Crystal, Symmetry, System, Functional, Remark, Formation energy from the elements [eV atom⁻¹], observed
K2Li2HfTe4, C2/m, -, AM05, doubtful: it includes the strain energy of another functional's geometry, -0.96, -
Cs2MnSiO4, Cmc21, -, r2SCAN+U, -, -2.44, -
LaYSc2, Amm2, -, DFT (r2SCAN), -, 0.07, -
Ag2ZnMnO4, P2/m, -, r2SCAN+U, -, -1.24, -
GaAl5SbAs5, Pmm2, -, PET-OMAD-S (machine-learned potential), -, -0.36, -
Fe3Co4, R-3m, -, DFT (r2SCAN), -, -0.17, -
KTl2TiBr6, P-1, -, r2SCAN+U+rVV10, -, -1.34, -
Sc3Fe, Immm, -, DFT (r2SCAN), -, 0.06, -
Sr2PtSi2, C2/m, -, DFT (r2SCAN), -, -0.74, -
CaFe2O4-type magnesium aluminum oxide, -, -, hybrid DFT (HSE06), -, -3.01, "MgAl2O4 (spinel, Fd-3m): formation enthalpy = -2299.3 kJ/mol (298 K)"
B2SeS2, I41md, -, DFT (r2SCAN), -, -0.34, -
Sr2CaMoO6, P21/c, -, DFT (r2SCAN), -, -2.93, -
LaCu2Ga3, P6/mmm, -, DFT (PBEsol), -, -0.46, -
Cs2LiGaP2, Ibam, -, r2SCAN+rVV10, -, -0.68, -
VGeSb, I4mm, -, DFT (r2SCAN), -, 0.06, -
NaFe2(SO3)2(OH)·H2O, P-1, -, r2SCAN+U+rVV10, -, -1.44, -
HfIrCu2, P4/mmm, -, rSCAN, -, -0.34, -
Ge0.733Y0.267Te, Fm-3m, random substitutional alloy, r2SCAN+rVV10, "The cell didn't keep the structure that is given, since its atoms moved up to 1.3 Å from their sites, so its values are those of a distorted form", -0.44, -
La2Fe2Al, Cmmm, -, DFT (r2SCAN), -, 0.04, -
Mg2RuIn, Immm, -, DFT (r2SCAN), -, -0.11, -
Nd2MgFeO6, P21/c, -, r2SCAN+U, -, -2.94, -
Pd2AuCu, P4/mmm, -, DFT (r2SCAN), -, -0.10, -
Sr3Au2Ga9, Immm, -, DFT (r2SCAN), -, -0.48, -
CaBi2F12, P-1, -, r2SCAN+rVV10, -, -2.48, -